At the r2SCAN shifted to the HSE06 gap level, rhombohedral Rh2 S3 (R-3c, no. 167) shows a theoretical absorption onset relative to the band gap of 0.20 eV, a direct optical absorption onset E<sub>onset</sub> at 10 μm⁻¹ of 1.79 eV, a direct absorption coefficient at 589 nm of 43 per μm and a photovoltaic efficiency limit of a 0.5 μm film from direct optical transitions of 26.7 %.
According to r²SCAN, cubic Cu3 Sb1 Se4 (P-43m, no. 215) (at 300 K) has a median mean free path of heat carriers of 75 nm, a median phonon group velocity (heat-carrying modes) of 2.0 km/s and a median relaxation time of heat-carrying phonons of 28 ps.
At the r2SCAN+rVV10 level, rhombohedral Hf3 Te8 Ti1 (R-3m, no. 166) shows a bulk modulus B of 27 GPa.
According to r²SCAN, monoclinic Ge2 K1 O6 Y1 (C2/c, no. 15) has a valence-band separation E<sub>v1</sub> − E<sub>v2</sub> of 0.00 eV.
According to r2SCAN+rVV10, tetragonal Cs1 Rb3 S2 (P-4m2, no. 115) has a m<sub>e</sub>* (∥ ab) of 0.36 mₑ and an effective electron mass in the c direction of 0.37 mₑ.
According to HSE, a (10-10) slab of hexagonal Pt1 Sc3 Si2 Zn3 (P-62m, no. 189) (5.6 Å film) has a theoretical electronic band gap of 0.0 eV.
According to r²SCAN, tetragonal Fe1 Pt3 Sc2 Si4 (P-4m2, no. 115) has a bulk modulus B of 155 GPa.
According to HSE, orthorhombic Ga1 Ti5 (Cmmm, no. 65) has a bulk modulus B of 125 GPa.
At the r2SCAN+rVV10 level, a Te dopant on a Pb site (Te<sub>Pb</sub>) in rock-salt PbSe (1 in 16) (remark: doubtful: the moment doesn't fit the electron count, so bands are partly filled on this k-mesh) shows a total spin magnetic moment of the cell of 1 μB and a maximum spin magnetic moment on a single atom of 0.454 μB.
At the r²SCAN level, monoclinic Ca7 Cu1 O12 Pt2 (C2, no. 5) shows an opposite-spin valence band edge below the VBM of 0.03 eV and a spin splitting between the conduction band edges of 1.54 eV.
According to r²SCAN, cubic Br3 Si1 Tb3 (I4<sub>1</sub>32, no. 214) has a resistivity temperature coefficient α at room temperature of 0.35 % per K, a specific electrical resistance at 77 K of 17 μΩ cm, a 8 nm wire resistivity at room temperature along the best of three axes of 130 μΩ cm, a current-weighted MFP at room temperature of 6.0 nm, a Drude momentum relaxation time at room temperature of 15 fs and a carrier thermal conductivity at room temperature according to the Wiedemann–Franz law of 8.3 W/m·K.
At the r²SCAN level, a (001) slab of orthorhombic Ge1 Si1 Ti2 (Amm2, no. 38) (Ge termination above Ti) shows an E<sub>vac</sub> − E<sub>F</sub> of 4.6 eV.
At the GGA-PBEsol level, trigonal Cu1 Ni1 (P-3m1, no. 164) (2 + 2 superlattice) shows a D(E) averaged from about 0.4 eV below to about 0.4 eV above E<sub>F</sub> of 1.136 states/eV per atom, a spin polarization near the Fermi level of -35.80 % and a maximum spin magnetic moment on a single atom of 0.382 μB.
According to HSE06 with spin–orbit coupling, an In<sub>0.1875</sub>Al<sub>0.8125</sub>P/GaAs<sub>0.375</sub>P<sub>0.625</sub> heterostructure on a (001) Al<sub>0.8125</sub>Ga<sub>0.1875</sub>P substrate has a conduction band lineup (second layer measured from the first layer) of 0.530 eV, a valence band lineup (first layer measured from the second layer) of -0.702 eV, a theoretical energy gap of the first layer of 2.112 eV and a theoretical energy gap of the second layer of 1.939 eV.
According to HSE, a random alloy of Ba3V0.7Nb1.3O8 (R-3m) has a theoretical band gap with SOC of 5.56 eV.
At the HSE level, SrPtSi3 (I4mm) shows a theoretical electronic band gap of 0.0 eV.